First-principles data

compound	symmetry	case	method	remark	result	measured
rhombohedral Y-Mg-Ru-Cu compound Y4MgRu2Cu	R-3m	-	r²SCAN	-	energy above hull (E_hull) 50 meV atom⁻¹; cohesive energy of the solid 4.59 eV per atom; total density of states (TDOS) at E_F 0.68 per eV per atom; γ_band 12.80 mJ/(mol K²); calculated density 6.32 g/cm³	-
monoclinic Sr-Pd-In compound Sr3PdIn	C2/m	-	r²SCAN	-	energy above hull (E_hull) 79 meV atom⁻¹; cohesive energy of the solid 2.83 eV per atom; total density of states (TDOS) at E_F 0.43 per eV per atom; γ_band 5.00 mJ/(mol K²); calculated density 4.47 g/cm³	-
rhombohedral palladium telluride Pd2Te3	R-3m	-	r2SCAN+rVV10	-	energy above hull (E_hull) 48 meV atom⁻¹; cohesive energy of the solid 3.59 eV per atom; total density of states (TDOS) at E_F 0.51 per eV per atom; γ_band 6.05 mJ/(mol K²); calculated density 8.56 g/cm³; heat of formation with spin-orbit effects included -0.305 eV per atom	-
orthorhombic niobium fluoride NbF5	Pmc21	-	r2SCAN+rVV10	-	vibrational entropy at 50 K 28.2 J/(mol K); vibrational entropy at 100 K 64.2 J/(mol K); vibrational entropy at 200 K 123.6 J/(mol K); vibrational entropy at 298 K 168.0 J/(mol K); vibrational entropy at 600 K 259.8 J/(mol K); vibrational entropy at 1000 K 333.0 J/(mol K)	NbF5 (C2/m): standard entropy = 160.3 J/(mol K) (single crystal, 298 K)
orthorhombic cesium yttrium zinc telluride CsYZnTe3	Cmcm	-	r2SCAN+rVV10	-	constant-volume heat capacity (Cv, 50 K) 81.6 J/(mol K); constant-volume heat capacity (Cv, 100 K) 123.6 J/(mol K); constant-volume heat capacity (Cv, 200 K) 142.2 J/(mol K); constant-volume heat capacity (Cv, 298 K) 146.4 J/(mol K); constant-volume heat capacity (Cv, 600 K) 148.8 J/(mol K); constant-volume heat capacity (Cv, 1000 K) 149.4 J/(mol K)	-
orthorhombic Sc3SbTe2	Immm	-	r2SCAN+rVV10	-	constant-volume heat capacity (Cv, 50 K) 55.8 J/(mol K); constant-volume heat capacity (Cv, 100 K) 106.8 J/(mol K); constant-volume heat capacity (Cv, 200 K) 136.2 J/(mol K); constant-volume heat capacity (Cv, 298 K) 143.4 J/(mol K); constant-volume heat capacity (Cv, 600 K) 148.2 J/(mol K); constant-volume heat capacity (Cv, 1000 K) 148.8 J/(mol K)	-
monoclinic ytterbium niobium fluoride YbNbF7	P21/m	-	r²SCAN	-	energy above hull (E_hull) 0.0 meV atom⁻¹; cohesive energy of the solid 5.31 eV per atom; total density of states (TDOS) at E_F 0.81 per eV per atom; γ_band 17.19 mJ/(mol K²); calculated density 4.80 g/cm³; heat of formation with spin-orbit effects included -3.697 eV per atom	-
trigonal chromium rhodium oxide CrRh2O6	P-31m	-	r²SCAN	-	energy above hull (E_hull) 125 meV atom⁻¹; cohesive energy of the solid 4.73 eV per atom; total density of states (TDOS) at E_F 0.35 per eV per atom; γ_band 7.38 mJ/(mol K²); calculated density 6.60 g/cm³	-
triclinic C5H9N2NaO6	P-1	-	r2SCAN+rVV10	-	vibrational entropy at 50 K 34 J/(mol K); vibrational entropy at 100 K 97 J/(mol K); vibrational entropy at 200 K 209 J/(mol K); vibrational entropy at 298 K 301 J/(mol K); vibrational entropy at 600 K 529 J/(mol K); vibrational entropy at 1000 K 748 J/(mol K)	-
tetragonal barium gold telluride BaAuTe2	I-42d	-	r2SCAN+rVV10	-	energy above hull (E_hull) 103 meV atom⁻¹; cohesive energy of the solid 3.76 eV per atom; total density of states (TDOS) at E_F 0.23 per eV per atom; γ_band 2.12 mJ/(mol K²); calculated density 7.50 g/cm³; heat of formation with spin-orbit effects included -0.993 eV per atom	-
orthorhombic Ca6Se3F8	Pmm2	-	a learned potential, harmonic, at constant volume, without any electrons' part, on a structure that the potential relaxed and DFT didn't	-	MLIP harmonic C_V(298 K) 381 J/(mol K)	-
GaBAsSb	Pmm2	-	GGA-PBEsol	-	lowest optical-branch frequency at the BZ center (negative for an imaginary mode) 62.99 1/cm; α_V/3 (300 K) 6.170 10⁻⁶/K; Grüneisen parameter at 300 K 0.843; heat capacity C_p at 300 K 86.92 J/(mol K); S(298.15 K) 111.20 J/(mol K)	-
orthorhombic zinc indium aluminum oxide ZnInAlO4	Cmcm	-	r2SCAN, harmonic, at constant volume	-	constant-volume heat capacity at 298 K (r2SCAN, harmonic approximation) 128.8 J/(mol K)	-
tetragonal Ir-Pd-Pt compound IrPd3Pt12	P4/mmm	-	r²SCAN	-	energy above hull (E_hull) 21 meV atom⁻¹; cohesive energy of the solid 5.48 eV per atom; total density of states (TDOS) at E_F 1.81 per eV per atom; γ_band 68.3 mJ/(mol K²); calculated density 19.58 g/cm³; heat of formation with spin-orbit effects included -0.003 eV per atom	-
rhombohedral MgBe4Se4S	R3m	element: Mg	r2SCAN+rVV10, harmonic	-	upper bound over lower bound of the lowest forbidden phonon frequency range (DFT-r2SCAN, 1 if there is none) 1.04; zero-point energy (r2SCAN) 57.4 meV atom⁻¹; vibrational contribution to the entropy at 298 K using the r²SCAN functional 223 J/(mol K); average vibrational frequency of Mg (r2SCAN) 290 1/cm; average spring constant of magnesium atoms at the r2SCAN level with a dispersion correction 144 N/m; one-dimensional root-mean-square displacement of magnesium at 0 K from r2SCAN 0.0574 Å	-
SrMo6S8	R-3	-	r²SCAN	-	constant-volume heat capacity (Cv, 50 K) 69 J/(mol K); constant-volume heat capacity (Cv, 100 K) 176 J/(mol K); constant-volume heat capacity (Cv, 200 K) 294 J/(mol K); constant-volume heat capacity (Cv, 298 K) 333 J/(mol K); constant-volume heat capacity (Cv, 600 K) 363 J/(mol K); constant-volume heat capacity (Cv, 1000 K) 370 J/(mol K)	-
tetragonal strontium titanium niobium oxide Sr2TiNbO6	I4/m	+3% [110] uniaxial strain, lateral dimensions fixed	PBEsol+DMFT	-	Sommerfeld coefficient γ 8.34 mJ/(mol K²)	-
tetragonal lanthanum copper oxide LaCu2O4	I41/a	-	PBEsol+DMFT	-	Sommerfeld coefficient γ 13.888 mJ/(mol K²)	-
cubic scandium gallium carbide Sc6Ga2C	Fm-3m	-	r²SCAN	-	lowest optical-branch frequency at the BZ center (negative for an imaginary mode) 66.26 1/cm; α_V/3 (300 K) 10.92 10⁻⁶/K; Grüneisen parameter at 300 K 1.337; heat capacity C_p at 300 K 208.71 J/(mol K); S(298.15 K) 267.48 J/(mol K)	-
amorphous (ZnO)0.513(GeO2)0.287(WO3)0.174(Al2O3)0.026	-	-	r2SCAN+rVV10	a learned potential made the glass	phonon contribution to the entropy at 300 K 2.57 k_B per atom; zero-point energy per atom 70.5 meV atom⁻¹	-
hexagonal Ca-Pd-In compound Ca2PdIn3	P63/mmc	-	r²SCAN	-	energy above hull (E_hull) 59 meV atom⁻¹; cohesive energy of the solid 3.20 eV per atom; total density of states (TDOS) at E_F 0.34 per eV per atom; γ_band 4.80 mJ/(mol K²); calculated density 6.16 g/cm³	-
cubic Ca6GeO8	Fm-3m	-	r2SCAN, quasi-harmonic to first order, at constant pressure, with the electrons' part, if any	-	C_P (r²SCAN, T = 300 K) 309 J/(mol K)	-
tetragonal La-Pt-Zn-Ga compound La2Pt4Zn3Ga	P-4m2	-	r²SCAN	-	energy above hull (E_hull) 25 meV atom⁻¹; cohesive energy of the solid 4.70 eV per atom; total density of states (TDOS) at E_F 0.46 per eV per atom; γ_band 10.9 mJ/(mol K²); calculated density 11.41 g/cm³; heat of formation with spin-orbit effects included -0.896 eV per atom	-
tetragonal barium aluminum sulfide BaAl2S4	I422	-	r²SCAN	-	lowest optical-branch frequency at the BZ center (negative for an imaginary mode) 45.82 1/cm; α_V/3 (300 K) 13.10 10⁻⁶/K; CTE perpendicular to c at 300 K 17.11 10⁻⁶/K; linear thermal expansivity along c at 300 K 5.069 10⁻⁶/K; Grüneisen parameter at 300 K 0.986; heat capacity C_p at 300 K 153.02 J/(mol K)	-
monoclinic MnSbTe4	C2/m	-	r2SCAN+rVV10	-	energy above hull (E_hull) 59 meV atom⁻¹; cohesive energy of the solid 2.91 eV per atom; total density of states (TDOS) at E_F 0.49 per eV per atom; γ_band 6.90 mJ/(mol K²); calculated density 6.56 g/cm³; heat of formation with spin-orbit effects included -0.202 eV per atom	-
monoclinic Rh-Pt-Sn compound Rh2Pt8Sn	C2/m	-	r²SCAN	-	energy above hull (E_hull) 37 meV atom⁻¹; cohesive energy of the solid 5.54 eV per atom; total density of states (TDOS) at E_F 1.05 per eV per atom; γ_band 27.2 mJ/(mol K²); calculated density 18.45 g/cm³; heat of formation with spin-orbit effects included -0.109 eV per atom	-
V6Ga2C	I4/mmm	(101) surface, 4.4 Å film	PBEsol+DMFT	-	Sommerfeld coefficient γ 39.609 mJ/(mol K²)	-
rhombohedral Sc-Ti-Zn compound Sc2Ti3Zn2	R3m	-	r²SCAN	-	energy above hull (E_hull) 78 meV atom⁻¹; cohesive energy of the solid 3.73 eV per atom; total density of states (TDOS) at E_F 0.66 per eV per atom; γ_band 10.92 mJ/(mol K²); calculated density 4.81 g/cm³	-
monoclinic Li2Ni19Si6O32	C2/m	-	harmonic phonons (r2SCAN, with PBEsol+U's Born charges)	-	vibrational contribution to the entropy at 298 K using the r²SCAN functional 909 J/(mol K); highest zone-centre mode frequency from r²SCAN, neglecting LO–TO splitting 929 1/cm; lowest Γ-point optical phonon frequency (r2SCAN, negative if imaginary) 69 1/cm; average phonon frequency (r2SCAN) 404 1/cm; zero-point energy (r2SCAN) 75.2 meV atom⁻¹; minimum r2SCAN phonon frequency at cell-doubling zone-boundary points (negative if imaginary) 37 1/cm	-
orthorhombic Ti-Al compound Ti3Al	Fmmm	-	PBEsol+DMFT	-	Sommerfeld coefficient γ 12.452 mJ/(mol K²)	-
RbKCuF4	Cmcm	-	r²SCAN	-	energy above hull (E_hull) 23 meV atom⁻¹; cohesive energy of the solid 3.82 eV per atom; total density of states (TDOS) at E_F 0.12 per eV per atom; γ_band 2.03 mJ/(mol K²); calculated density 3.91 g/cm³	-
orthorhombic Ca-Y-Ag-Ga compound CaYAg2Ga4	Amm2	-	r²SCAN	-	energy above hull (E_hull) 48 meV atom⁻¹; cohesive energy of the solid 3.38 eV per atom; total density of states (TDOS) at E_F 0.27 per eV per atom; γ_band 5.12 mJ/(mol K²); calculated density 6.61 g/cm³	-